{"compound": "monoclinic RbCsAg3AuP2", "space_group": "Cm", "method": "HSE06", "unit-cell volume [Å³]": 538.1, "number of atoms in the cell": 16, "volume per atom [Å³]": 33.63}